Computed values

Sr2Mn(CO3)F5 [P2_1/c, #14] by r²SCAN+U → net magnetic moment per formula unit 4.00 μB
Mg3VO4 [P2/c, #13] by r²SCAN0 → total magnetic moment per formula unit 0.00 μB
MoFe2Al [I4/mmm] by optB86b-vdW → net magnetic moment 0.00 μB per formula unit
TlAu4I5 [Cmm2] by r²SCAN+rVV10 → net magnetic moment 0.00 μB/formula unit
Sc3CrO6 [R-3, #148] by vdW-DF3-opt2 → net moment per formula unit 3.0 μB
Y2MgZnSn2 [Immm, #71] by DFT-r2SCAN → total spin moment per formula unit 0.00 μB
ZnPbSb2 [I-42d, #122] by r²SCAN+rVV10 → total spin moment per formula unit 0.00 μB
CuMnO3 [Im-3, #204] by DFT-r2SCAN → total magnetic moment 0.00 μB per formula unit
OsPt2 [P-3m1, #164] by optB86b-vdW → net magnetic moment 0.00 μB/formula unit
AgCuO2 [Pmna, #53] by DFT-PBE → net magnetic moment 0.00 μB per formula unit
UPdAs2 [P4/nmm, #129] by MS-B86bl (remark: another spin order may be lower) → net magnetic moment 1.28 μB/formula unit
rock-salt CrN [Fm-3m] by TPSS (remark: not the ground state) → magnetic moment 2.69 μB per formula unit
KPt2B2 [Fddd, #70] by DFT-PBE → magnetic moment 0.00 μB per formula unit
K2CuPdCl6 [P21] by r²SCAN+rVV10 (remark: the magnetic order is undecided) → magnetic moment 1.0 μB/formula unit
Bi4SeS2 [R-3m, #166] by DFT (LDA) → net moment per formula unit 0.00 μB
TiMnPtZn [I-4m2, #119] by AM05 → magnetic moment per formula unit 0.00 μB